DFT results

Fe₃Ni₂Rh₂ (C2/m)
functional: r²SCAN
number of electrons in occupied 3d states per Fe atom: 6.6
occupied Fe 3d band center relative to the Fermi level: -3.08 eV
number of electrons in occupied 3d states per Ni atom: 8.8
occupied Ni 3d band center relative to the Fermi level: -2.15 eV
number of electrons in occupied 4d states per Rh atom: 8.4
occupied Rh 4d band center relative to the Fermi level: -2.98 eV

GaAs(100) (F4̄3m)/AlAs(100) (F4̄3m) interface, fit 2
functional: r2SCAN+rVV10 with HSE06 band edges
remark: this method missed its lab check
CBO (film − the substrate): -0.06 eV
experiment: the interface of GaAs with AlAs: conduction band offset 0.29 eV (AlAs's edge is the higher, 300 K)